First-principles data

We ran DFT-r2SCAN on TiCrMnAl (F$\bar{4}$3m) and found that its bare Drude plasma energy is 1.33 eV, its lowest plasmon energy is 18.43 eV, its solar absorptivity of the opaque material is 46 %, its visible light transmittance of a 10 nm film is 19 % and its average interband contribution to Im(ε) in the 800–2500 nm range is 27.